Simulation summary

- ordered Hg₀.₅Zn₀.₅Se [#26]: MACE-MPA-0 (machine-learned potential) bulk modulus B_0 48 GPa
- ordered Ba₀.₅Sr₀.₅PdIn [#164]: r²SCAN bulk modulus B_0 44 GPa
- Ag₆TlF₁₂ [#148]: r²SCAN bulk modulus B_0 65 GPa
- PtAlO2 [R-3m]: HSE06 bulk modulus B_0 242 GPa
- In₄SbTe₃ [#139]: r²SCAN bulk modulus B_0 49 GPa
- RuCu3 [Pmmm]: PET-MAD-S 1.6 (machine-learned potential) bulk modulus B_0 173 GPa
- Gd2Mo3O12 [P-421m]: r²SCAN bulk modulus B_0 62 GPa
- Zn₄PdLi [#63]: r²SCAN+rVV10 bulk modulus B_0 102 GPa
- Ti₅ScN₄ [#12]: r²SCAN bulk modulus B_0 205 GPa
- FeSr₂O₂F₂ [#139]: MACE-MPA-0 (machine-learned potential) bulk modulus B_0 80 GPa
- Al₆MoTi [#65]: r²SCAN bulk modulus B_0 134 GPa
- Ir₂Sc₇Se₂ [#44]: r²SCAN bulk modulus B_0 93 GPa